| Crystal | Theory | Work of separation [J/m2] | Shortest interatomic distance across the interface [Å] | Interface dipole (ID) [eV] |
|---|---|---|---|---|
| Te(10$\bar{1}$0)/LiNbO$_3$(11$\bar{2}$0) junction | r²SCAN+rVV10 | 0.275 | 2.75 | -0.557 |
| P2/c ZnWO4(010) on R-3c AlF3(01-12) | r²SCAN+rVV10 | 0.999 | 1.88 | -2.99 |
| Pnma LaBO3(101) on Pmc21 ScAlN2(010) [wurtzite (10-10)] | r²SCAN+rVV10 | 1.73 | 2.16 | 0.0536 |
| C2/c Y2SiO5(10-1) on C2/m HgCdO2(100) | r²SCAN+rVV10 | 1.23 | 2.27 | -0.0461 |